Computed values

At the HSE06 level, Sn₂GeS₃ (Cm, monoclinic) shows a cell volume V of 289.4 Å³ and a number of atoms in the cell of 12.
At the PBE level, LiScSiO₄ (Cmcm, orthorhombic) shows a volume of the conventional unit cell (Z = 4) of 299.6 Å³ and a volume per atom of 10.70 Å³.
At the r²SCAN level, MgPoF6 (R-3) shows a volume of the conventional unit cell (hexagonal axes) of 355.4 Å³ and a number of atoms in the cell of 24.
According to AM05, RbIBr₂ (R3̄m, rhombohedral) has a unit cell volume (hexagonal axes, Z = 3) of 440.3 Å³ and a volume per atom of 36.69 Å³.
At the PBE level, CsCl (Pm3̄m, cubic) shows a conventional cell volume of 73.98 Å³ and a number of formula units Z of 1.
At the PET-OMat-S (machine-learned potential) level, Co₂PtSi₆ (P3̄m1, trigonal) shows a volume of the unit cell of 125.3 Å³ and a number of formula units Z of 1.
At the PET-OMat-S (machine-learned potential) level, rhombohedral Sb (R3̄m, rhombohedral) shows a volume of the conventional unit cell (hexagonal axes, 6 atoms) of 192.2 Å³.
According to optB88-vdW, TiTa₂NbO₈ (Pmm2, orthorhombic) (remark: doubtful: it relaxed to a cell whose proportions differ from the given one's by over 8%) has a unit cell volume of 203.2 Å³ and a number of atoms in the cell of 12.
At the r2SCAN+rVV10 level, Li₃Y₅S₈ (R3̄m, rhombohedral) shows a conventional cell volume (hexagonal axes, 48 atoms) of 972.0 Å³.
At the r²SCAN level, Zr₂WTaSi₄ (Pm, monoclinic) shows a unit-cell volume (Z = 1) of 128.7 Å³ and a volume per atom of 16.08 Å³.
At the PET-OMat-S (machine-learned potential) level, CdHgSe₂ (P3m1, trigonal) shows a volume of the conventional unit cell of 121.5 Å³, a number of atoms in the cell of 4 and a volume per atom of 30.38 Å³.
According to r²SCAN, SrMn₂PtTe₆ (Pm, monoclinic) has a cell volume V (Z = 8) of 2527 Å³ and a volume per atom of 31.59 Å³.
According to PBE, Ti₅SiN₈ (R3̄m, rhombohedral) has a volume of the conventional unit cell (hexagonal axes, Z = 3) of 445.0 Å³ and a volume per atom of 10.60 Å³.
According to SevenNet-l3i5 (machine-learned potential), LaNi₂Ga₅ (Immm, orthorhombic) has a conventional cell volume (Z = 2) of 274.0 Å³ and a volume per atom of 17.12 Å³.
According to PBEsol, LiInTe₂ (P3m1, trigonal) has a unit cell volume (4 atoms) of 128.0 Å³.
At the r2SCAN+rVV10 level, Cs₂Hg₂ZnPo₄ (C222, orthorhombic) shows a unit cell volume (18 atoms) of 703.6 Å³.